crystal, space group, theory, result
DyNiSb, F-43m, DFT (r2SCAN), conventional cell volume 251.4 Å³; number of atoms in the cell 12; volume per atom 20.95 Å³
Hf6WSi, Pm-3, BEEF-vdW, conventional cell volume (8 atoms) 160.4 Å³
CaGa2S2Se2, Cccm, hybrid DFT (HSE06), conventional cell volume 670.4 Å³; number of formula units Z 4; volume per atom 23.94 Å³
InGa2P3, P3m1, DFT (PBEsol), conventional cell volume 130.7 Å³; number of formula units Z 1
Co2Rh3Pt2, C2/m, DFT (PBEsol), conventional cell volume (14 atoms) 185.1 Å³
Hf3NbO8, P-4m2, DFT (PBE), conventional cell volume 133.2 Å³; number of atoms in the cell 12
1T-TiSe2, -, PBE+D3(BJ), conventional cell volume (Z = 1) 61.36 Å³
Pb2LaNbO6, Pmm2, rev-vdW-DF2, conventional cell volume (10 atoms) 173.7 Å³